PdPtCl6 (space group R-3, No. 148) was studied in PBEsol, where its unit-cell volume (hexagonal axes, Z = 3) equals 495.8 Å³.